Simulation summary

Formula; Space group; Method; Result
V₄Mo₃Pt; P4/mmm; r2SCAN; "ħω_p (intraband, unscreened) 3.64 eV; lowest unscreened intraband plasma energy over electric-field directions 3.55 eV; lowest plasmon excitation energy 11.33 eV; −ε1/ε2 at 633 nm 0.23; solar-weighted absorptance of an optically thick sample 33 %; fraction of daylight transmitted by a 10-nm-thick film 14 %"
RhPd2Ag; R-3m; r2SCAN; "ħω_p (intraband, unscreened) 6.28 eV; lowest unscreened intraband plasma energy over electric-field directions 5.59 eV; lowest plasmon excitation energy 22.64 eV; −ε1/ε2 at 633 nm 0.67; solar-weighted absorptance of an optically thick sample 27 %; fraction of daylight transmitted by a 10-nm-thick film 22 %"
Rh2HfGe; I4/mmm; r2SCAN; "ħω_p (intraband, unscreened) 2.87 eV; lowest unscreened intraband plasma energy over electric-field directions 1.84 eV; lowest plasmon excitation energy 17.76 eV; solar-weighted absorptance of an optically thick sample 47 %; fraction of daylight transmitted by a 10-nm-thick film 20 %; width of the hyperbolic region 0.00 eV"
Rh₅Pd; Cmmm; r2SCAN; "ħω_p (intraband, unscreened) 7.36 eV; lowest unscreened intraband plasma energy over electric-field directions 6.78 eV; lowest plasmon excitation energy 8.81 eV; −ε1/ε2 at 633 nm 1.2; solar-weighted absorptance of an optically thick sample 16 %; fraction of daylight transmitted by a 10-nm-thick film 11 %"
Sr2Ag3ZnIn4; P-4m2; r2SCAN; "ħω_p (intraband, unscreened) 5.34 eV; lowest unscreened intraband plasma energy over electric-field directions 4.11 eV; lowest plasmon excitation energy 10.07 eV; −ε1/ε2 at 633 nm 0.94; solar-weighted absorptance of an optically thick sample 30 %; fraction of daylight transmitted by a 10-nm-thick film 35 %"
Ca2Au2Hg3; Cmmm; r2SCAN; "ħω_p (intraband, unscreened) 4.73 eV; lowest unscreened intraband plasma energy over electric-field directions 4.39 eV; lowest plasmon excitation energy 8.79 eV; −ε1/ε2 at 633 nm 0.69; solar-weighted absorptance of an optically thick sample 32 %; fraction of daylight transmitted by a 10-nm-thick film 28 %"
Hf₃Cu₄Sn₂; P6̄2m; r2SCAN; "ħω_p (intraband, unscreened) 2.01 eV; lowest unscreened intraband plasma energy over electric-field directions 1.77 eV; lowest plasmon excitation energy 14.98 eV; solar-weighted absorptance of an optically thick sample 47 %; fraction of daylight transmitted by a 10-nm-thick film 21 %; width of the hyperbolic region 0.00 eV"
Ti₂Zn₂C; R3̄m; r2SCAN; "ħω_p (intraband, unscreened) 3.31 eV; lowest unscreened intraband plasma energy over electric-field directions 2.52 eV; lowest plasmon excitation energy 13.44 eV; −ε1/ε2 at 633 nm 0.33; solar-weighted absorptance of an optically thick sample 36 %; fraction of daylight transmitted by a 10-nm-thick film 19 %"